First-principles data

Crystal, Symmetry, Functional, Refractive index na at 589 nm, Refractive index nb at 589 nm, Refractive index along the c axis at 589 nm
Cs2SeS2, Cmc21, r²SCAN+rVV10 shifted to the HSE06 gap, 2.44, 1.99, 2.27